formula  symmetry  functional  remark  result
B11 TiAg  -  r²SCAN  -  conventional cell volume (Z = 2) 67.52 Å³
Sn2SSe  Pmm2  CHGNet 0.3.0 (machine-learned potential)  -  conventional cell volume 106.3 Å³; number of formula units Z 1; volume per atom 26.56 Å³
InGaAl5As7  R3m  r²SCAN  -  conventional cell volume (hexagonal axes, 42 atoms) 991.8 Å³
S  Pm-3m  PET-OMAD-S (machine-learned potential)  -  conventional cell volume (1 atom) 16.23 Å³; volume per atom 16.23 Å³
KrF3  P2_1/c  r2SCAN+D3(BJ)  -  conventional cell volume (16 atoms) 259.9 Å³
α-Sb5O7I  -  r²SCAN  -  conventional cell volume 1040 Å³; number of formula units Z 4
In3AlP2N2  Cm  r²SCAN  -  conventional cell volume 606.5 Å³; number of formula units Z 4
EuCo2Ge2  I4/mmm  HSE  -  conventional cell volume 167.2 Å³; number of formula units Z 2
BaCuTiH6  F-43m  GGA-PBEsol  -  conventional cell volume (Z = 4) 430.8 Å³; volume per atom 11.97 Å³
Pt10LiPdAg4  Cmmm  GGA-PBEsol  doubtful: it relaxed to a cell whose proportions differ from the given one's by over 8%  conventional cell volume (Z = 2) 483.0 Å³; volume per atom 15.10 Å³
Rb2SeCl4I2  I4/m  r²SCAN  -  conventional cell volume (Z = 2) 608.9 Å³
Na32Mn7HfO32  P1  r2SCANh  -  conventional cell volume (72 atoms) 963.4 Å³